Task: estimate the rMS-RPBEl result for Sc2FeVO6 [R3] (-1.6% biaxial strain in the (0001) plane).
Answer: magnetic moment 0.42 μB per atom

Task: estimate the r2SCAN+rVV10 result for TcReTl₂S₄ [R3̄, rhombohedral].
Answer: magnetic moment 0.00 μB per atom

Q: What does HSE give for zirconium digermanide [P6₂22, hexagonal]?
A: The magnetic moment is 0.00 μB per atom.

Q: What does GGA-PBEsol give for strontium orthoplumbate [Pbam, orthorhombic]?
A: The magnetic moment is 0.00 μB per atom.

Task: estimate the r2SCAN+U result for CuCaO₂ [Cmmm, orthorhombic].
Answer: magnetic moment 0.00 μB per atom

Q: What does r²SCAN give for GdSbO3 [P21/m]?
A: The magnetic moment is 0.00 μB per atom.

Task: estimate the r²SCAN result for Fe3Co4Ge [P4/mmm].
Answer: magnetic moment 1.97 μB per atom

Task: estimate the r2SCAN+rVV10 result for TcTlRb₂I₈ [P2/m, monoclinic].
Answer: magnetic moment 0.00 μB per atom

Q: What does r²SCAN give for LaMn4B4 [P2/c]?
A: The magnetic moment is 0.00 μB per atom.

Task: estimate the r²SCAN result for Fe2Rh4ZnGa [P4/mmm].
Answer: magnetic moment 1.13 μB per atom

Q: What does r²SCAN give for AuNa₃B₃H₃ [Im3̄, cubic]?
A: The magnetic moment is 0.00 μB per atom.

Q: What does LDA give for FeIr6Cu [P4/mmm] (on the lattice of FePt6Cu)?
A: The magnetic moment is 0.00 μB per atom.

Task: estimate the HSE result for FeCu₃Se₂S₂ [Cmm2, orthorhombic] (1/1 superlattice).
Answer: magnetic moment 0.38 μB per atom

Task: estimate the PBEsol+SOC result for Cr4IrCoSi2 [P-4m2] (remark: doubtful).
Answer: magnetic moment 0.25 μB per atom

Task: estimate the r2SCAN+U result for cobalt monoxide [R3̄m, rhombohedral].
Answer: magnetic moment 0.00 μB per atom

Task: estimate the r²SCAN result for InAc₂O₂ [I4/mmm, tetragonal].
Answer: magnetic moment 0.00 μB per atom